Simulation summary

With r²SCAN with HSE06 band edges, we obtain for the oxygen self-interstitial in xenotime-type holmium(III) arsenate (at the chemical potential limit most favorable to the defect) a ΔHf (EF = E_VBM + Eg/2) of 3.28 eV.

With r²SCAN+rVV10, we obtain for Ca2InBi2 [P63/mmc] an unscreened plasma frequency of 3.71 eV, a root mean square (RMS) electron velocity on the Fermi surface of 6.16 ×10⁵ m/s, a ρλ of 26.5 ×10⁻¹⁶ Ω m², an ωp,min of 3.20 eV, a maximum plasma frequency of 3.94 eV and a product of resistivity and electron mean free path along the most favourable axis of 26.2 ×10⁻¹⁶ Ω m².

Calculations on barium nickel hydride (BaNiH6) [R-3m, no. 166] with r²SCAN yield a mean atoms-in-molecules (AIM) charge on Ba of 1.57 e, a mean atoms-in-molecules (AIM) charge on Ni of 0.37 e and a mean atoms-in-molecules (AIM) charge on H of -0.32 e.

Calculations on magnesium aluminum silicide (MgAlSi) [P4/nmm, no. 129] with r²SCAN yield an optical absorption per unit volume of a small spherical particle in water between 400 and 700 nm of 10 μm²/μm³ and an optical absorption per unit volume of a small spherical particle in water between 700 and 1350 nm of 3.8 μm²/μm³.

Calculations on silver magnesium fluoride (Ag5Mg3F12) [P-62m, no. 189] with r²SCAN yield a vibrational contribution to the free energy at 50 K of 41 meV per atom, a vibrational contribution to the free energy at 100 K of 37 meV per atom, a vibrational contribution to the free energy at 200 K of 20 meV per atom, a vibrational contribution to the free energy at 298 K of -6 meV per atom, a vibrational contribution to the free energy at 600 K of -128 meV per atom and a vibrational contribution to the free energy at 1000 K of -348 meV per atom.

Calculations on dirubidium acetylide [Pnma, no. 62] with r²SCAN yield a DOS effective mass md* of the conduction band of 5.4 mₑ, a Nc at 300 K of 3.2e+20 cm^-3, a spacing of the two lowest CBs of 0.00 eV, a mh* of 3.3 mₑ, a mh* (DOS) of 6.0 mₑ and a NV (300 K) of 3.7e+20 cm^-3.

With r²SCAN+U, we obtain for As4Mn3Ni3O16 [R32, no. 155] a calculated density of 5.12 g/cm3 and an E_compound − E_competing phases of 26 meV per atom.

With r²SCAN, we obtain for a (1 0 0)-oriented CsCl-type AuY surface (terminated by half a plane of Au over Y) a Δz of surface Au (positive away from the slab center) of -0.27 Å.